First-principles data

Calculations on Ge4 La2 Zn3 in Cmce with r²SCAN yield an ε2^inter(3 eV) of 17 and an ε2^inter(5 eV) of 8.2.

With r²SCAN, we obtain for Pt1 Sc2 Se1 in Cmcm an ε2^inter(0.5 eV) of 28, an ε2^inter(0.75 eV) of 13, an ε2^inter(1 eV) of 9.5, an ε2^inter(1.25 eV) of 9.7, an ε2^inter(1.5 eV) of 9.3 and an ε2^inter(2 eV) of 9.3.

With r²SCAN, we obtain for Hf2 Ir1 Mn1 in P4/mmm an ε2^inter(0.5 eV) of 66, an ε2^inter(0.75 eV) of 40, an ε2^inter(1 eV) of 30, an ε2^inter(1.25 eV) of 27, an ε2^inter(1.5 eV) of 24 and an ε2^inter(2 eV) of 19.

Calculations on Al1 Co4 Sc1 in F-43m with r²SCAN yield an ε2^inter(0.5 eV) of 127, an ε2^inter(0.75 eV) of 76, an ε2^inter(1 eV) of 36, an ε2^inter(1.25 eV) of 33, an ε2^inter(1.5 eV) of 25 and an ε2^inter(2 eV) of 22.

Calculations on Ga1 Pt5 Ti1 in P4/mmm with r²SCAN yield an ε2^inter(0.5 eV) of 7.4, an ε2^inter(0.75 eV) of 8.6, an ε2^inter(1 eV) of 17, an ε2^inter(1.25 eV) of 28, an ε2^inter(1.5 eV) of 31 and an ε2^inter(2 eV) of 39.

With r2SCAN+rVV10, we obtain for C18H8N4Se2Te2 in P-1 an ε2^inter(3 eV) of 1.2 and an ε2^inter(5 eV) of 3.0.

With r²SCAN, we obtain for Sc3CuGe3 in C2/m an ε2^inter(3 eV) of 13 and an ε2^inter(5 eV) of 11.

Calculations on Nb3 Ru2 Ta2 in C2/m with r²SCAN yield an ε2^inter(3 eV) of 21 and an ε2^inter(5 eV) of 16.

With r2SCAN+rVV10, we obtain for Sb1 Se3 Si2 Y6 in C2/m an ε2^inter(3 eV) of 8.7 and an ε2^inter(5 eV) of 7.6.

With r²SCAN, we obtain for Bi1 Mg2 Pd5 in I4/mmm an ε2^inter(0.5 eV) of 65, an ε2^inter(0.75 eV) of 53, an ε2^inter(1 eV) of 47, an ε2^inter(1.25 eV) of 26, an ε2^inter(1.5 eV) of 23 and an ε2^inter(2 eV) of 19.

Calculations on GdCu2In in Fm-3m with r²SCAN yield an ε2^inter(0.5 eV) of 28, an ε2^inter(0.75 eV) of 31, an ε2^inter(1 eV) of 28, an ε2^inter(1.25 eV) of 22, an ε2^inter(1.5 eV) of 22 and an ε2^inter(2 eV) of 21.

With r²SCAN, we obtain for Ag2 La3 Y1 in Pmc21 an ε2^inter(3 eV) of 8.3 and an ε2^inter(5 eV) of 3.9.

With r²SCAN, we obtain for Ga2 Ti1 Zr6 in P-62m an ε2^inter(3 eV) of 17 and an ε2^inter(5 eV) of 8.2.

With r2SCAN+rVV10, we obtain for Sn4Bi2P in R-3m an ε2^inter(3 eV) of 6.8 and an ε2^inter(5 eV) of 3.1.

Calculations on Co2 Ti2 Zn1 in P4/mbm with r²SCAN yield an ε2^inter(0.5 eV) of 93, an ε2^inter(0.75 eV) of 44, an ε2^inter(1 eV) of 28, an ε2^inter(1.25 eV) of 28, an ε2^inter(1.5 eV) of 25 and an ε2^inter(2 eV) of 26.

Calculations on As6 Sc2 Sr3 Zr1 in C2/m with r2SCAN+rVV10 yield an ε2^inter(3 eV) of 5.9 and an ε2^inter(5 eV) of 9.6.